SrCa3Cd4Br16, sheet; MACE-MPA-0 (machine-learned potential); ΔE_mix vs. isostructural 2D CaCdBr4 and 2D SrCdBr4 1.079 meV per atom